First-principles data

CO<sub>2</sub> phase III, at 2 GPa by HISS → mean electron mass 0.73 m_e
NbO2I (Pnma) by r2SCAN+SOC (remark: The undoped crystal's own electrons and holes change the coefficient by 10 μV/K or more up to 10¹⁸ per cm³ at 900 K, and the second set's often at heavier doping and lower temperature too. Those values hang on the gap, and on giving electrons and holes the same relaxation time. r2SCAN usually makes a gap too narrow. HSE06 gives these bands a gap of 1.67 eV) → undoped Seebeck coefficient with scattering by density of states (600 K) -472 μV/K, undoped Seebeck coefficient with scattering by density of states (900 K) -233 μV/K
TlSrNpBr6 (P-31c) by r2SCAN+rVV10 → net moment 0.0 μB/atom
tetragonal Ag<sub>2</sub>SrBaS<sub>2</sub>F<sub>2</sub> (P4mm), mobile electrons by HSE06+SOC → Seebeck coefficient at 300 K (doping 1e+18 per cm³) -372 μV/K, Seebeck coefficient at 300 K (doping 1e+19 per cm³) -185 μV/K, Seebeck coefficient at 300 K (doping 1e+20 per cm³) -56 μV/K